Simulation summary

Calculations on hexagonal Cu1 La3 Se7 Sn1 in P6_3 with r2SCAN+rVV10 yield a volume of the unit cell (Z = 2) of 628.2 Å³.
Calculations on Ga$_5$AlAs$_5$Bi in P3m1 with GGA-PBE yield a volume of the unit cell (12 atoms) of 304.5 Å³ and a volume per atom of 25.38 Å³.
Calculations on the strontium yttrium titanium oxide SrYTi$_2$O$_6$ in Pmn2$_1$ with r²SCAN yield a volume of the unit cell (20 atoms) of 233.6 Å³.
With MACE-MPA-0 (machine-learned potential), we obtain for Ca$_3$Fe$_2$O$_5$Cl$_2$ in I4/mmm a volume of the unit cell (Z = 2) of 355.1 Å³ and a volume per atom of 14.79 Å³.
Calculations on Cu$_3$NbTe$_2$Se$_2$ in Cmm2 with HSE yield a volume of the unit cell (Z = 2) of 407.2 Å³.
Calculations on the barium beryllium zinc phosphide Ba$_4$BeZnP$_4$ in I222 with r2SCAN+rVV10 yield a volume of the unit cell (Z = 2) of 547.4 Å³.
With r²SCAN, we obtain for Tl$_4$GeSb$_2$Te in I$\bar{4}$2m a volume of the unit cell of 582.9 Å³ and a number of formula units Z of 2.
Calculations on the gallium aluminum sulfide GaAlS$_3$ in Cc with PET-OMAD-S (machine-learned potential) yield a volume of the unit cell (20 atoms) of 425.9 Å³.
Calculations on PdP4F12 in I-43m with r2SCAN+rVV10 yield a volume of the unit cell (Z = 2) of 523.6 Å³.
With HSE, we obtain for BeCd3S4 in I-42m a volume of the unit cell of 353.6 Å³, a number of formula units Z of 2 and a volume per atom of 22.10 Å³.
With r²SCAN, we obtain for the niobium cobalt germanide Nb$_9$Co$_4$Ge in I4/mcm a volume of the unit cell of 872.5 Å³, a number of formula units Z of 4 and a volume per atom of 15.58 Å³.
Calculations on SnSiO$_4$ in Pmn2$_1$ with SevenNet-l3i5 (machine-learned potential) yield a volume of the unit cell of 122.3 Å³ and a number of formula units Z of 2.